First-principles data

InPt2Sr2 [#15] by r2SCAN → bulk resistivity times mean free path along the axis where the product is largest 51.1 ×10⁻¹⁶ Ω m²
LaMnSbO [P4/nmm] by r2SCAN → principal EFG component Vzz at the O site 0.101 ×10²¹ V/m², η of the EFG at O 0.00, O quadrupolar coupling magnitude 0.062 MHz, highest O NQR frequency 0.019 MHz